Simulation summary

compound & symmetry & functional & remark & ΔH_f [eV per atom] \\
\hline
Ba(O₂)₃ & No. 15 & DFT-r2SCAN & - & -0.83 \\
calcium sulfite hemihydrate (Ca₂(SO₃)₂·H₂O) & - & DFT-r2SCAN & - & -2.02 \\
Sr2YTaO6 & P21/c & r2SCAN, corrected for spin-orbit coupling & - & -3.47 \\
MgZnO₂ & No. 123 & OFR2 & doubtful: it includes the strain energy of another functional's geometry & -2.10 \\
Si₇C₅Ge₂ & No. 119 & DFT-PBEsol & - & 0.09 \\
Pt₂CoAl₄ & No. 123 & DFT (LDA) & - & -0.85 \\
GdCu₃O₃ & No. 13 & r2SCAN+rVV10 & - & -1.64 \\
Cu₄HfTe₄ & No. 121 & DFT-r2SCAN & - & -0.36 \\
RuGe₂ & No. 140 & DFT-PBEsol & - & -0.20 \\
Mn₄GeSi₃ & No. 146 & DFT-r2SCAN & - & -0.24 \\
Pt₄ZrS₅Se₅ & No. 156 & rVV10 & - & -0.62 \\
SrPdNi & No. 74 & DFT-HSE06 & - & -0.33 \\